Crystal; Symmetry; System; measured; Method; Result
C14H12CdO8S; P2/c; -; -; r2SCAN+rVV10; "mean Bader basin volume (Cd) 16.3 Å³; mean Bader basin volume (H) 4.6 Å³; mean Bader basin volume (C) 10.4 Å³; mean Bader basin volume (O) 17.0 Å³; mean Bader basin volume (S) 6.9 Å³"
Ba2Ni5Ge4; C2/m; -; -; r²SCAN; elastic constant (C46) -12.7 GPa
Ni2SnS4; Fd-3m; -; -; PET-OMat-S (machine-learned potential); "shear modulus (Hill average) 11.19 GPa; Young's modulus (Hill average) 31.95 GPa; elastic constant C11 80.35 GPa; elastic constant C12 70.76 GPa; elastic constant C44 19.49 GPa; highest zone-centre vibration of the computed cell 287.1 cm⁻¹"
Ca2PF; Pmmn; -; -; r²SCAN; "shear modulus 34.8 GPa; Young's modulus 87.4 GPa; Poisson ratio 0.26; density 2.55 g/cm³; hydrostatic bulk modulus 59.3 GPa; universal anisotropy index 0.27"
ZrTiPd2Cu2In2; P-4m2; -; -; r²SCAN; density of states within about 0.2 eV of the Fermi level 0.447 states/eV per atom
MgRh3Sn2; Cmmm; -; -; r²SCAN; "states at the Fermi level per eV per atom of its element (Rh 4d) 0.36; states at the Fermi level per eV per atom of its element (Sn 5s) 0.050; states at the Fermi level per eV per atom of its element (Sn 5p) 0.19"
otavite (cadmium carbonate); -; -; formation enthalpy = -750.6 kJ/mol; r2SCAN0; energy of formation -1.54 eV per atom
alpha-quartz germania; -; Hf–Si complex (Hf_{Ge}–Si_{Ge}); -; PBE0; transition level above valence band (+1/0) 0.54 eV
C14H18Ag2I4N2; P-1; -; -; r2SCAN+rVV10; "field gradient Vzz (Ag) -1.42 ×10²¹ V/m²; field gradient's asymmetry (Ag) 0.82; field gradient Vzz (N) -1.80 ×10²¹ V/m²; field gradient's asymmetry (N) 0.18; quadrupole coupling size (N) 0.889 MHz; highest NQR line (N) 0.708 MHz"
Gd0.625Y0.375AlO3; Pnma; disordered solid solution; -; r²SCAN; mean sizes of spin moments in atomic spheres (Gd) 6.86 μB
Sc2TeSe; P-6m2; -; -; r²SCAN; "field gradient Vzz (Se) 1.14 ×10²¹ V/m²; field gradient's asymmetry (Se) 0.00"
SrGa2Al; Pnma; (001) surface plane, 11.4 Å film; -; r²SCAN; "mean distance to the nearest neighbour 2.744 Å; distance between the film's outermost nuclei 9.520 Å; shortest distance between two atoms 2.555 Å"
Ti2V4CoGa3; R3m; -; -; r²SCAN; "density 6.65 g/cm³; cohesive energy 4.40 eV/atom; states at Fermi level 0.369 per eV per atom"
Zr3NiN; Cmcm; -; -; r²SCAN; "superconducting temperature at other mu star (0.10) 0.19 K; superconducting temperature at other mu star (0.16) 0.00 K"
ZrTiPd; Amm2; (001) surface, slab: large; -; RPBE; adsorption energy of OH by RPBE -2.421 eV
Sr5Pd2Bi5; C2/m; -; -; r2SCAN+rVV10; "plasma frequency 1.96 eV; rms Fermi velocity 4.26 ×10⁵ m/s; resistivity times mean free path 59.0 ×10⁻¹⁶ Ω m²; lowest plasma frequency 0.53 eV; highest plasma frequency 2.94 eV; resistivity times mean free path along best axis 27.2 ×10⁻¹⁶ Ω m²"